Computed values

Task: estimate the r²SCAN+rVV10 result for Cs<sub>3</sub>La<sub>2</sub>TbTe<sub>6</sub> in C2/m.
Answer: shortest Tb–Te bond length 3.13 Å, shortest La–Te bond length 3.24 Å and shortest Cs–Te bond length 3.78 Å

Q: What does r²SCAN+U+rVV10 give for CsCdMnCl<sub>6</sub> in C2?
A: The electron effective mass for density of states calculations is 6.4 m_0, the N<sub>c</sub> at room temperature is 4e+20 per cm³, the energy separation to the next conduction band of the same spin is 3.79 eV, the ΔE from CBM to opposite-spin CBM is 2.50 eV, the valence-band hole effective mass is 12 m_0 and the m<sub>dh</sub>* is 7.7 m_0.

Q: What does HSE06 give for Pb<sub>3</sub>CuO<sub>4</sub> in Cmcm?
A: The calculated energy band gap is 2.60 eV.

Task: estimate the r²SCAN with HSE06 band edges result for interstitial phosphorus in Na<sub>3</sub>BP<sub>2</sub> in P2<sub>1</sub>/c.
Answer: luminescence band width at room temperature for capture of an electron by the defect with charge 0 0.40 eV

Task: estimate the r²SCAN+rVV10 result for VMo<sub>3</sub>Se<sub>8</sub> in P-6m2 (at 600 K).
Answer: ω at 50% κ<sub>ph</sub> accumulation (100 nm grains) 81 cm⁻¹ and ω at 90% κ<sub>ph</sub> accumulation (100 nm grains) 137 cm⁻¹

Task: estimate the r²SCAN+rVV10 result for SbAs<sub>2</sub>Se<sub>6</sub> in C2/c.
Answer: B<sub>0</sub> 29 GPa

Q: What does r2SCAN give for Ni2AuAl3 in P4/mmm?
A: The D(E<sub>F</sub>) with spin-orbit interaction is 0.30 per eV per atom.

Task: estimate the r²SCAN with HSE06 band edges result for interstitial oxygen in HT-clinoenstatite MgSiO<sub>3</sub>.
Answer: luminescence band width at room temperature for capture of an electron by the defect with charge -1 1.01 eV

Task: estimate the r²SCAN+DMFT at 600 K with a fixed double counting result for K<sub>2</sub>Ti<sub>5</sub>Se<sub>8</sub> in Pm (double counting: fixed, bands: r2scan, kelvin: 600).
Answer: spectral weight on magnetic ions normalised to the total at the poorer edge of the DMFT energy gap, assigned 0 if there is no gap or a broad band sets it 0.00 %

Task: estimate the r2SCAN result for interstitial calcium diffusion in bixbyite In<sub>2</sub>O<sub>3</sub> (charge state +2).
Answer: barrier to long-range migration in three dimensions 1.43 eV

Q: What does MEAM (force field) give for PtCu in Pmmn (remark: doubtful: it relaxed to a cell whose proportions differ from the given one's by over 8%)?
A: The V/N is 13.8 Å³/atom.

Task: estimate the r²SCAN+rVV10 result for ZnAu<sub>2</sub>SiTe<sub>4</sub> in I-42m.
Answer: density of states at the Fermi level 0.005 per eV per atom

Task: estimate the GFN1-xTB (tight binding) result for RhCu<sub>7</sub> in P4/mmm.
Answer: B<sub>0</sub> 85 GPa

Task: estimate the r²SCAN+rVV10 result for Ti<sub>3</sub>Cu<sub>2</sub>O in P4<sub>1</sub>32.
Answer: V/N 12.4 Å³/atom

Task: estimate the r2SCAN result for ScRh2Ga in P4/mmm.
Answer: EFG V<sub>zz</sub> (Sc) -0.09 ×10²¹ V/m², EFG asymmetry parameter η at the Sc site 0.00, Sc quadrupolar coupling constant C<sub>Q</sub> (absolute value) 0.453 MHz, position of the highest-frequency peak in the scandium NQR spectrum 0.097 MHz, EFG V<sub>zz</sub> (Rh) -6.75 ×10²¹ V/m² and EFG asymmetry parameter η at the Rh site 0.33

Q: What does r2SCAN give for ZrZnGaAl in Pmmm?
A: The EFG V<sub>zz</sub> (Zr) is 0.98 ×10²¹ V/m², the EFG asymmetry parameter η at the Zr site is 0.15, the Zr quadrupolar coupling constant C<sub>Q</sub> (absolute value) is 4.16 MHz, the position of the highest-frequency peak in the zirconium NQR spectrum is 1.24 MHz, the EFG V<sub>zz</sub> (Zn) is 4.83 ×10²¹ V/m² and the EFG asymmetry parameter η at the Zn site is 0.45.